Computed values

crystal & symmetry & system & experimental value & method & remark & result \\
\hline
BeCdSi2As4 & I-4 & (101) surface, ending in As over Be, from the bulk band edges & - & r²SCAN & - & surface electron affinity (EA) 3.8 eV \\
ordered Zr$_{0.5}$Ti$_{0.5}$I$_2$ & - & neutral Ti$_{Zr}$ in a sheet, simulation box of 36 atoms & - & HSE & - & electron affinity (EA) 3.9 eV \\
chalcopyrite zinc germanium phosphide & - & (110) face, ZnGeP$_2$ termination above ZnGeP$_2$, from the bulk band edges & ZnGeP2 (I-42d): surface electron affinity = 3.5 eV & HSE & - & surface electron affinity (EA) 3.8 eV \\
TeSe$_2$ & C2/m & (111) face, half a plane of TeSe$_2$ termination above TeSe$_2$, from the bulk band edges & - & HSE & - & surface electron affinity (EA) 4.0 eV \\
PtSnS4 & P2/m & (001) surface, ending in S over S and PtSn, from the bulk band edges & - & r²SCAN+rVV10 & - & surface electron affinity (EA) 5.1 eV \\
LiAgC$_2$ & P$\bar{6}$m2 & (11$\bar{2}$0) face, 7.5 Å thick film & - & HLE16 & - & surface electron affinity (EA) 5.6 eV \\
BaBi$_2$O$_4$ & R$\bar{3}$m & ultrathin sheet, 2L & - & rVV10 & - & surface electron affinity (EA) 2.4 eV \\
Ba$_2$SrWO$_6$ & C2/m & (11$\bar{1}$) face, O termination above 2 Ba, from the bulk band edges & - & HSE & - & surface electron affinity (EA) 0.7 eV \\
CuCdGaS3 & Cm & (010) surface, ending in CuCdGaS3 over CuCdGaS3, from the bulk band edges & - & HSE & - & surface electron affinity (EA) 4.2 eV \\
InGa$_2$As$_2$Sb & Imm2 & (100) face, 4.2 Å thick film & - & PBEsol+D3(BJ) & - & surface electron affinity (EA) 3.8 eV \\
Cs2U2O7 & C2/m & (001) surface, ending in Cs over O, from the bulk band edges & - & r²SCAN & - & surface electron affinity (EA) 2.2 eV \\
YBO$_2$Se & Cmc2$_1$ & (100) face, YBO$_2$Se termination above YBO$_2$Se, from the bulk band edges & - & r²SCAN & - & surface electron affinity (EA) 2.3 eV \\
Sc$_2$V$_3$O$_8$ & P$\bar{1}$ & (001) face, Sc termination above 2 O, from the bulk band edges & - & HSE & - & surface electron affinity (EA) 0.6 eV \\
Na$_2$(NH$_3$)$_2$B$_{12}$H$_{12}$ & P$\bar{3}$m1 & (10$\bar{1}$0) face, H termination above H and NaN, from the bulk band edges & - & r²SCAN+rVV10 & - & surface electron affinity (EA) 1.3 eV \\
MgBeCd$_2$Te$_4$ & Cm & (010) face, 4.4 Å thick film & - & MS1 & - & surface electron affinity (EA) 3.0 eV \\
C$_4$H$_7$N$_8$NaO$_3$ & P$\bar{1}$ & (100) face, H termination above HON, from the bulk band edges & - & HSE & - & surface electron affinity (EA) 2.3 eV \\
RbBi$_2$Br$_7$ & P$\bar{1}$ & (010) face, 9.1 Å thick film & - & vdW-DF3-opt1 & - & surface electron affinity (EA) 4.1 eV \\
ordered AgAlTe$_{0.5}$S$_{1.5}$ & C2 & (20$\bar{1}$) face, S termination above Al, from the bulk band edges & - & HSE & - & surface electron affinity (EA) 3.9 eV \\
ordered Mg$_{0.5}$Cd$_{0.5}$Te & Pmc2$_1$ & (110) face, 7.9 Å thick film & - & HSE12s & - & surface electron affinity (EA) 3.3 eV \\
Nd$_2$(C$_2$O$_4$)$_3$·6H$_2$O & P$\bar{1}$ & (1$\bar{1}$0) face, H termination above half a plane of O$_2$H$_2$, H, H, half a plane of O, H, half a plane of O, NdOH (out of NdO$_2$H$_2$), O and CO$_2$, from the bulk band edges & - & r²SCAN+rVV10 & 4f levels left out & surface electron affinity (EA) 2.4 eV \\
beta-molybdenum(VI) oxide & P2$_1$/c & (010) face, O termination above half a plane of O and Mo, from the bulk band edges & MoO3 (Pnma): surface electron affinity = 6.4 eV & HSE & - & surface electron affinity (EA) 6.2 eV \\
ordered Mg$_{0.5}$Hg$_{0.5}$S & Cm & (10$\bar{1}$) face, MgHgS$_2$ termination above MgHgS, from the bulk band edges & - & r²SCAN & - & surface electron affinity (EA) 4.8 eV \\
platinum disulfide & R$\bar{3}$m & ultrathin sheet, 3L & - & DFT-LDA & - & surface electron affinity (EA) 5.0 eV \\
Zn$_3$BeO$_4$ & Pmn2$_1$ & (100) face, ZnBeO$_2$ termination above O, from the bulk band edges & - & HSE & - & surface electron affinity (EA) 4.0 eV \\